Computed values

At the rVV10 level, monoclinic indium orthotantalate shows an energy of formation of -2.53 eV per atom.

At the RPA@r2SCAN level, trigonal yttrium hypocarbide (space group P-3m1, no. 164) shows an energy of formation of -0.41 eV per atom.

At the HSE06+BSE level, cubic aluminium nitride (space group F-43m, no. 216) shows a refractive index at 589 nm with excitons of 2.285. In the lab, AlN (P63mc) shows a refractive index of 2.1.

According to r2SCAN with HSE06's shift, amorphous (In2O3)0.419(ZnO)0.45(Al2O3)0.085(Ga2O3)0.047 (remark: a learned potential made the glass) has a refractive index at 633 nm of 2.047.

At the DFT (r2SCAN) level, tetragonal Ni4AuZn5 (space group P4/mmm, no. 123) shows an electrons per atom (filled shells, Ni 3d) of 9.1, a band centre from the Fermi level (filled shells, Ni 3d) of -1.86 eV, an electrons per atom (filled shells, Au 5d) of 9.8, a band centre from the Fermi level (filled shells, Au 5d) of -5.28 eV, an electrons per atom (filled shells, Zn 3d) of 10 and a band centre from the Fermi level (filled shells, Zn 3d) of -7.55 eV.

At the DFT (r2SCAN) level, orthorhombic AuSn (space group Fddd, no. 70) (remark: elastically unstable) shows an elastic constant (C11) of 108 GPa, an elastic constant (C12) of 74.5 GPa, an elastic constant (C13) of 53.8 GPa, an elastic constant (C22) of 126 GPa, an elastic constant (C23) of 51.7 GPa and an elastic constant (C33) of 127 GPa.

At the DFT (r2SCAN) level, triclinic TmMoO4Br (space group P-1, no. 2) (remark: 4f levels left out) shows an energy above hull of 0.0 meV/atom and a density of 5.63 g/cm³.

According to LAK, nitrogen-site boron (site 1 of 2) in tetragonal Ti8CN3 (space group P-4m2, no. 115) (substitution level 1/6) (remark: doubtful: it includes the strain energy of another functional's geometry) has a substitution energy of 3.37 eV.